Within PET-OMat, harmonic, on a structure that the potential relaxed and DFT didn't, NiGaF$_5$ (C222$_1$) is found to have a first phononic band gap edge ratio from a machine-learned interatomic potential (upper/lower, 1 when there is no gap) of 1, a zero-point energy from a machine-learned potential of 53.0 meV per atom and a vibrational contribution to the entropy at T = 298 K (ML potential) of 156.8 J/(mol K). Within r2SCAN, SrMg2S3 (P-3m1) is found to have a vibrational entropy at 50 K of 10.2 J/(mol K), a vibrational entropy at 100 K of 46.2 J/(mol K), a vibrational entropy at 200 K of 119.4 J/(mol K), a vibrational entropy at 298 K of 172.2 J/(mol K), a vibrational entropy at 600 K of 272.4 J/(mol K) and a vibrational entropy at 1000 K of 348.0 J/(mol K). zirconium disilicide (ZrSi2) (Cmcm) was studied in r2SCAN, where its vibrational entropy at 50 K equals 2.1 J/(mol K), its vibrational entropy at 100 K equals 13.5 J/(mol K), its vibrational entropy at 200 K equals 43.8 J/(mol K), its vibrational entropy at 298 K equals 68.1 J/(mol K), its vibrational entropy at 600 K equals 116.7 J/(mol K) and its vibrational entropy at 1000 K equals 154.2 J/(mol K). Within PBEsol+DMFT, TaMnGe (P-62m) is found to have an electronic specific-heat coefficient γ of 17.988 mJ/(mol K²). Ta$_2$VPt (Ama2) was studied in r2SCAN, where its formation energy relative to the convex hull equals 10 meV per atom, its cohesive energy E$_c$ equals 7.03 eV atom⁻¹, its Fermi-level density of states equals 0.82 per eV per atom, its bare Sommerfeld coefficient equals 7.72 mJ/(mol K²), its density equals 15.58 g/cm³ and its spin-orbit-corrected formation energy per atom equals -0.476 eV atom⁻¹. PrZn$_3$P$_3$ (P6$_3$/mmc) was studied in self-consistent phonons (a learned potential corrected by r²SCAN, on DFT's structure as the potential relaxed it when warm), where its lowest temperature of dynamical stability from SCPH with an r2SCAN-corrected MLIP equals 0.0 K, its lattice anharmonicity σ at 600 K (SCPH with an r²SCAN-corrected force field, zero-point effects omitted) equals 0.35, its SCPH static frequency of the lowest cell-doubling phonon at 600 K with an r2SCAN-corrected MLIP equals 54 1/cm, its static frequency of the lowest-lying zone-centre optic mode at 600 K by SCPH with an interatomic potential corrected to the r2SCAN level equals 13 1/cm, its static frequency of the softest supercell mode at 600 K from SCPH with an r2SCAN-corrected MLIP equals 13 1/cm and its vibrational entropy at 600 K by SCPH in a potential corrected to r2SCAN equals 343.7 J/(mol K). Within PBEsol+DMFT, Ni2Sn3 (P-3m1) is found to have an electronic specific-heat coefficient γ of 6.615 mJ/(mol K²). Within PET-OMAD-S (machine-learned potential), BaMg$_2$P$_2$ (I4/mmm) is found to have a third-law entropy at 298.15 K of 153.00 J/(mol K). Within r2SCAN, Fe$_6$CoIr (P4/mmm) is found to have a formation energy relative to the convex hull of 10 meV per atom, a cohesive energy E$_c$ of 5.12 eV atom⁻¹, a Fermi-level density of states of 0.31 per eV per atom, a bare Sommerfeld coefficient of 5.84 mJ/(mol K²), a density of 10.06 g/cm³ and a spin-orbit-corrected formation energy per atom of -0.140 eV atom⁻¹. Y$_3$Pd$_2$ (R$\bar{3}$) was studied in a learned potential, harmonic, on a structure that the potential relaxed and DFT didn't, where its first phononic band gap edge ratio from a machine-learned interatomic potential (upper/lower, 1 when there is no gap) equals 1, its zero-point energy from a machine-learned potential equals 20.1 meV per atom and its vibrational contribution to the entropy at T = 298 K (ML potential) equals 217.0 J/(mol K). Within r²SCAN+rVV10, dehydroxylated pyrophyllite (Al2Si4O11) (P-1) is found to have a constant-volume heat capacity at 50 K of 26 J/(mol K), a constant-volume heat capacity at 100 K of 82 J/(mol K), a constant-volume heat capacity at 200 K of 184 J/(mol K), a constant-volume heat capacity at 298 K of 253 J/(mol K), a constant-volume heat capacity at 600 K of 357 J/(mol K) and a constant-volume heat capacity at 1000 K of 396 J/(mol K). CuNb2CS2 (P3m1) was studied in r2SCAN, where its formation energy relative to the convex hull equals 36 meV per atom, its cohesive energy E$_c$ equals 5.90 eV atom⁻¹, its Fermi-level density of states equals 0.25 per eV per atom, its bare Sommerfeld coefficient equals 3.54 mJ/(mol K²) and its density equals 6.13 g/cm³. LaPdIn$_6$ (P4/mmm) was studied in r2SCAN, where its formation energy relative to the convex hull equals 45 meV per atom, its cohesive energy E$_c$ equals 3.25 eV atom⁻¹, its Fermi-level density of states equals 0.30 per eV per atom, its bare Sommerfeld coefficient equals 5.76 mJ/(mol K²) and its density equals 7.69 g/cm³. LiGeBO$_4$ (I$\bar{4}$) was studied in r²SCAN, harmonic, where its ratio of the frequencies just above and just below the lowest phonon gap in r2SCAN (1 for a gapless spectrum) equals 1.21, its vibrational zero-point energy at the r²SCAN level equals 98.5 meV per atom and its phonon entropy at 298 K calculated with r2SCAN equals 88.2 J/(mol K). Ni$_8$Ge$_2$Sb (C2/m) was studied in r2SCAN, where its formation energy relative to the convex hull equals 71 meV per atom, its cohesive energy E$_c$ equals 4.47 eV atom⁻¹, its Fermi-level density of states equals 0.64 per eV per atom, its bare Sommerfeld coefficient equals 16.5 mJ/(mol K²), its density equals 9.30 g/cm³ and its spin-orbit-corrected formation energy per atom equals -0.152 eV atom⁻¹. Ca$_3$GeN (Pm$\bar{3}$m) was studied in r2SCAN, where its constant-volume heat capacity at 50 K equals 34.5 J/(mol K), its constant-volume heat capacity at 100 K equals 71.5 J/(mol K), its constant-volume heat capacity at 200 K equals 103.0 J/(mol K), its constant-volume heat capacity at 298 K equals 113.5 J/(mol K), its constant-volume heat capacity at 600 K equals 121.5 J/(mol K) and its constant-volume heat capacity at 1000 K equals 123.5 J/(mol K).